DFT results

Crystal & Symmetry & Theory & Result \\
\hline
Ce3O4Te & P4/mmm & r2SCAN+U & shortest Ce–O bond length 2.30 Å; shortest Ce–Te bond length 3.52 Å \\
CsSc₃Se₂O₆F₆ & P3̄m1, no. 164 & r2SCAN meta-GGA & shortest Se–O bond length 1.70 Å; shortest Sc–F bond length 2.02 Å; shortest Sc–O bond length 2.06 Å; shortest Cs–O bond length 3.39 Å \\